{"formula": "In3AlSb3As", "sg": "Cm", "case": "-1.5% uniaxial strain along [100]", "xc": "DFT-PBEsol", "lowest optical-branch frequency at the BZ center (negative for an imaginary mode) [1/cm]": 42.17}
{"formula": "hexagonal Y2Pd3Al intermetallic", "sg": "No. 194", "xc": "DFT (r2SCAN)", "principal component of the electric field gradient at the yttrium site [×10²¹ V/m²]": 1.82, "asymmetry parameter of the electric field gradient at Y": 0.00, "principal component of the electric field gradient at the palladium site [×10²¹ V/m²]": -6.56, "asymmetry parameter of the electric field gradient at Pd": 0.47, "unsigned quadrupole coupling constant (QCC) of Pd [MHz]": 105, "highest nuclear quadrupole resonance frequency of palladium [MHz]": 30.2}
{"formula": "monoclinic manganese vanadium oxide MnVO3", "sg": "No. 9", "xc": "DFT (r2SCAN)", "V/N [Å³/atom]": 10.1}
{"formula": "hexagonal SrAuSn intermetallic", "sg": "No. 194", "xc": "DFT-PBEsol", "remark": "doubtful: it relaxed to a cell whose proportions differ from the given one's by over 8%", "lowest optical-branch frequency at the BZ center (negative for an imaginary mode) [1/cm]": 31.27}
{"formula": "trigonal cesium uranium niobium oxide CsUNb2O8", "sg": "No. 164", "xc": "r²SCAN+U shifted to the HSE06 gap", "static index of refraction (electronic only)": 1.78, "ε_∞": 3.17, "index of refraction n for 589 nm light": 1.82, "birefringence in the long-wavelength limit": 0.066, "birefringence at 589 nm": 0.068, "V_d": 31}
{"formula": "C8H8N2S", "sg": "P-1", "xc": "r²SCAN+rVV10", "E_f [eV atom⁻¹]": 0.01}
{"formula": "triclinic C15H12AuNO2", "sg": "No. 2", "xc": "r²SCAN+rVV10", "CBM effective mass [m_e]": 1.70}
{"formula": "monoclinic Sn2Pt2S7Te", "sg": "No. 8", "case": "neutral point defect v_S (site 5 of 5), 24-site supercell, all Δμ = 0 relative to the elemental phases", "xc": "DFT (r2SCAN)", "formation energy [eV]": 2.19}
{"formula": "monoclinic NiTeO4", "sg": "No. 14", "xc": "r²SCAN+U shifted to the HSE06 gap", "calculated energy difference ΔE (absorption onset minus band gap) [eV]": 0.60, "direct absorption onset at α = 10 μm⁻¹ [eV]": 3.90, "α_dir(589 nm) [per μm]": 0.00, "ideal solar cell efficiency η (thickness L = 0.5 μm, direct absorption) [%]": 2.8}
{"formula": "orthorhombic lanthanum zinc indium sulfide LaZnInS3", "sg": "No. 62", "case": "at 300 kelvin", "xc": "DFT (r2SCAN)", "Λ_median of heat-carrying phonons [nm]": 6.1, "median velocity of the phonons responsible for heat conduction [km/s]": 1.7, "median relaxation time τ of the heat carriers [ps]": 4.9}
{"formula": "Li(111) grown on Nb3B2(110), fit 2", "xc": "r²SCAN+rVV10", "separation work [J/m²]": 2.84, "shortest distance across the interface [angstrom]": 2.26, "contact potential difference [eV]": -1.90}
{"formula": "tetragonal LiBa4CuO4(CO3)2", "sg": "No. 121", "case": "positive charge carriers (holes)", "xc": "HSE06 with spin–orbit coupling", "peak relaxation-time-normalized power factor at 300 K [×10¹⁰ W/(m K² s)]": 8.0, "peak relaxation-time-normalized power factor at 600 K [×10¹⁰ W/(m K² s)]": 14, "peak relaxation-time-normalized power factor at 900 K [×10¹⁰ W/(m K² s)]": 21}